r2SCAN + spin-orbit coupling predicts that n-type carriers in Li₅GaS₄ (P2₁/m, #11) has a highest power factor over relaxation time (with a coefficient of at least 100 microvolt per K, 300 K) of 3.7 ×10¹⁰ W/(m K² s) and a highest power factor over relaxation time (with a coefficient of at least 100 microvolt per K, 600 K) of 12 ×10¹⁰ W/(m K² s).
r2SCAN + spin-orbit coupling predicts that n-type carriers in BiInTa₂O₈ (P1̄, #2) has a highest power factor over relaxation time (300 K) of 12 ×10¹⁰ W/(m K² s), a highest power factor over relaxation time (600 K) of 12 ×10¹⁰ W/(m K² s) and a highest power factor over relaxation time (900 K) of 12 ×10¹⁰ W/(m K² s).
HSE06 + spin-orbit coupling gives holes in Rb2PtF6 (P-3m1) (remark: The holes are so heavy that they may hop rather than move in bands, which the calculation assumes) a highest power factor over relaxation time (300 K) of 2.6 ×10¹⁰ W/(m K² s), a highest power factor over relaxation time (600 K) of 1.5 ×10¹⁰ W/(m K² s) and a highest power factor over relaxation time (900 K) of 1.0 ×10¹⁰ W/(m K² s).
HSE06 + spin-orbit coupling predicts that hole-type charge carriers in Hg₂CdTe₂S (Cmc2₁, #36) has a highest power factor over relaxation time (300 K) of 5.0 ×10¹⁰ W/(m K² s), a highest power factor over relaxation time (600 K) of 14 ×10¹⁰ W/(m K² s) and a highest power factor over relaxation time (900 K) of 23 ×10¹⁰ W/(m K² s).
r2SCAN + spin-orbit coupling predicts that hole-type charge carriers in GeSbTe₃ (R3̄, #148) (remark: The undoped crystal's own electrons and holes change the coefficient by 10 μV/K or more up to 10¹⁸ per cm³ at 300 K, up to 10¹⁹ at 600 K and up to 10²⁰ at 900 K, and the second set's often at heavier doping and lower temperature too. Those values, of which some even have their sign reversed, hang on the gap, and on giving electrons and holes the same relaxation time. r2SCAN usually makes a gap too narrow. HSE06 gives these bands a gap of 0.34 eV) has a highest power factor over relaxation time (300 K) of 12 ×10¹⁰ W/(m K² s), a highest power factor over relaxation time (600 K) of 27 ×10¹⁰ W/(m K² s) and a highest power factor over relaxation time (900 K) of 42 ×10¹⁰ W/(m K² s).
HSE06 + spin-orbit coupling gives n-type carriers in foordite (SnNb₂O₆) a highest power factor over relaxation time (300 K) of 15 ×10¹⁰ W/(m K² s) and a highest power factor over relaxation time (600 K) of 22 ×10¹⁰ W/(m K² s).
r2SCAN + spin-orbit coupling predicts that electrons in GaAlO3 (R32) has a highest power factor over relaxation time (300 K) of 2.4 ×10¹⁰ W/(m K² s), a highest power factor over relaxation time (600 K) of 6.7 ×10¹⁰ W/(m K² s) and a highest power factor over relaxation time (900 K) of 12 ×10¹⁰ W/(m K² s).
r2SCAN + spin-orbit coupling gives hole-type charge carriers in InPO₄ (Pnma, #62) a highest power factor over relaxation time (300 K) of 23 ×10¹⁰ W/(m K² s), a highest power factor over relaxation time (600 K) of 35 ×10¹⁰ W/(m K² s) and a highest power factor over relaxation time (900 K) of 35 ×10¹⁰ W/(m K² s).
HSE06 + spin-orbit coupling predicts that holes in BaYGaS4 (P21/m) has a highest power factor over relaxation time (300 K) of 10 ×10¹⁰ W/(m K² s), a highest power factor over relaxation time (600 K) of 21 ×10¹⁰ W/(m K² s) and a highest power factor over relaxation time (900 K) of 29 ×10¹⁰ W/(m K² s).
HSE06 + spin-orbit coupling predicts that electrons in tetragonal BaTiO3 (P4mm) has a highest power factor over relaxation time (300 K) of 9.3 ×10¹⁰ W/(m K² s), a highest power factor over relaxation time (600 K) of 23 ×10¹⁰ W/(m K² s) and a highest power factor over relaxation time (900 K) of 37 ×10¹⁰ W/(m K² s).